{"formula": "NiGeO3", "sg": "#148", "xc": "HSE", "free path beyond which half of the heat is carried at 300 K by the Boltzmann equation in HSE06 [nm]": 66.5, "share of the heat-carrying phonons' scattering that is by four-phonon collisions at 300 K by the Boltzmann equation in HSE06 [%]": 3.3, "rise in the lattice thermal conductivity in HSE06 at 300 K with one isotope of each element [%]": 2.2}
{"formula": "Cu2FeSiSe4", "sg": "#121", "xc": "HSE", "free path beyond which half of the heat is carried at 300 K by the Boltzmann equation in HSE06 [nm]": 124.3, "share of the heat-carrying phonons' scattering that is by four-phonon collisions at 300 K by the Boltzmann equation in HSE06 [%]": 13.9}
{"formula": "Ca2Ru3O8", "sg": "#12", "xc": "HSE", "free path beyond which half of the heat is carried at 300 K by the Boltzmann equation in HSE06 [nm]": 42.6, "share of the heat-carrying phonons' scattering that is by four-phonon collisions at 300 K by the Boltzmann equation in HSE06 [%]": 2.9}
{"formula": "VOF2", "sg": "#9", "xc": "HSE", "free path beyond which half of the heat is carried at 300 K by the Boltzmann equation in HSE06 [nm]": 7.2, "share of the heat-carrying phonons' scattering that is by four-phonon collisions at 300 K by the Boltzmann equation in HSE06 [%]": 19.2, "rise in the lattice thermal conductivity in HSE06 at 300 K with one isotope of each element [%]": 0.15}